Computed values

We ran PBEsol+DMFT on MnNiSeS in Pmm2 (+2% uniaxial strain along [010]) and found that its electronic heat capacity coefficient γ is 13.504 mJ/(mol K²).
We ran r2SCAN meta-GGA on Ca2MgPd2 in Immm and found that its isochoric heat capacity (50 K) is 45.0 J/(mol K), its isochoric heat capacity (100 K) is 87.5 J/(mol K), its isochoric heat capacity (200 K) is 112.5 J/(mol K), its isochoric heat capacity (298 K) is 119.0 J/(mol K), its isochoric heat capacity (600 K) is 123.0 J/(mol K) and its isochoric heat capacity (1000 K) is 124.0 J/(mol K).
When Na5WSbSe8 in C2 (element: Na) is calculated with a learned potential, harmonic, on a structure that the potential relaxed and DFT didn't, the ratio of the lowest phonon gap's upper edge to its lower (1 if there is no gap) by a learned potential is 1.06, the zero-point energy by a learned potential is 24.4 meV per atom, the vibrational entropy at 298 K by a learned potential is 634 J/(mol K), the mean frequency of Na's vibrations by a learned potential is 127 cm⁻¹ and the root-mean-square displacement of Na along one axis at 298 K by a learned potential is 0.226 Å.
When orthorhombic Ba<sub>4</sub>PbSbO<sub>8</sub> in #65 is calculated with r2SCAN meta-GGA, the energy above hull is 24 meV/atom, the cohesive energy is 4.96 eV/atom, the states at Fermi level is 0.19 per eV per atom, the unenhanced Sommerfeld coefficient is 6.3 mJ/(mol K²), the density is 6.81 g/cm³ and the formation energy with spin-orbit coupling is -2.345 eV/atom.
When monoclinic Pd<sub>4</sub>Pt<sub>3</sub>Zn in #12 is calculated with r2SCAN meta-GGA, the energy above hull is 32 meV/atom, the cohesive energy is 4.54 eV/atom, the states at Fermi level is 1.33 per eV per atom, the unenhanced Sommerfeld coefficient is 25.04 mJ/(mol K²), the density is 15.03 g/cm³ and the formation energy with spin-orbit coupling is -0.184 eV/atom.
We ran harmonic phonons (r2SCAN, with PBEsol+U's Born charges) on orthorhombic ZnTcO<sub>3</sub> in #29 and found that its ratio of the lowest phonon gap's upper edge to its lower (1 if there is no gap) by r2SCAN is 1.03, its zero-point energy by r2SCAN is 64.9 meV per atom, its vibrational entropy at 298 K by r2SCAN is 99.0 J/(mol K) and its harmonic heat capacity at 298 K by r2SCAN is 96.5 J/(mol K).
When Sc6In2N in Fm-3m is calculated with r2SCAN meta-GGA, the energy above hull is 44 meV/atom, the cohesive energy is 4.58 eV/atom, the states at Fermi level is 0.82 per eV per atom, the unenhanced Sommerfeld coefficient is 17.37 mJ/(mol K²) and the density is 4.67 g/cm³.
When Sc4CCl5 in C2/m is calculated with r2SCAN meta-GGA, the energy above hull is 0.0 meV/atom, the cohesive energy is 4.99 eV/atom, the states at Fermi level is 0.40 per eV per atom, the unenhanced Sommerfeld coefficient is 9.4 mJ/(mol K²) and the density is 3.10 g/cm³.